## Fr<sub>2</sub>CsCuF<sub>6</sub> [Fm-3m]
DFT-LDA results
remark: doubtful: it includes the strain energy of another functional's geometry
enthalpy of formation: -2.43 eV/atom

## ordered Sn<sub>0.25</sub>Ge<sub>0.75</sub> [P-4m2]
PET-OMat-S (machine-learned potential) results
remark: without LO-TO splitting
maximum zone-center phonon frequency (no LO-TO splitting): 248 cm⁻¹

## cubic CeO<sub>2</sub> (111)/tetragonal Bi<sub>2</sub>O<sub>2</sub>Se (101) heterojunction
r2SCAN+rVV10 with HSE06 band edges results
valence band discontinuity ΔE<sub>v</sub> (positive if higher in CeO<sub>2</sub>): -2.40 eV

## TiNiZn [Cmcm]
r2SCAN meta-GGA results
Ti-site V<sub>zz</sub>: -0.98 ×10²¹ V/m²
EFG asymmetry parameter η at the Ti site: 0.38
Ti quadrupolar coupling constant C<sub>Q</sub> (absolute value): 5.82 MHz
highest ν<sub>NQR</sub>(Ti): 1.23 MHz
Ni-site V<sub>zz</sub>: -2.52 ×10²¹ V/m²
EFG asymmetry parameter η at the Ni site: 0.04

## BaSeF [C2/m]
r2SCAN+rVV10 results
Ba-site V<sub>zz</sub>: 6.57 ×10²¹ V/m²
EFG asymmetry parameter η at the Ba site: 0.63
Ba quadrupolar coupling constant C<sub>Q</sub> (absolute value): 37.5 MHz
highest ν<sub>NQR</sub>(Ba): 19.9 MHz
Se-site V<sub>zz</sub>: 61.0 ×10²¹ V/m²
EFG asymmetry parameter η at the Se site: 0.10

## Sr<sub>8</sub>NiAu<sub>2</sub> [C2/m]
r2SCAN meta-GGA results
elastic modulus c<sub>46</sub>: 3.6 GPa

## ordered GaTe<sub>0.375</sub>Se<sub>0.625</sub>, As-on-Se substitution (As<sub>Se</sub>) (site 1 of 5) in a sheet, 20% As doping
DFT (PBEsol) results
remark: doubtful
work function: 5.27 eV

## Ti<sub>2</sub>V<sub>3</sub>Mo<sub>4</sub> [P-3m1]
r2SCAN meta-GGA results
cell volume per atom: 14.9 Å3/atom

## monoclinic diarsenic tritelluride
HSE06 with spin–orbit coupling results
intrinsic Seebeck coefficient at 300 K: -256 μV K⁻¹
intrinsic Seebeck coefficient at 600 K: -189 μV K⁻¹
intrinsic Seebeck coefficient at 900 K: -168 μV K⁻¹

## Na2Se3 [Pnma], Sb on Se's site, site 4c at 0.38 0.25 0.2
r2SCAN with HSE06 band edges results
spectral width of the emission at T = 300 K (h⁺ capture, initial q = -1): 0.30 eV

## TiV [Pm]
r2SCAN meta-GGA results
product of resistivity and electron mean free path along the least favourable axis: 28.1 ×10⁻¹⁶ Ω m²

## Si<sub>5</sub>As<sub>3</sub>H<sub>3</sub> [P6<sub>3</sub>]
r2SCAN meta-GGA results
cell volume per atom: 22.6 Å3/atom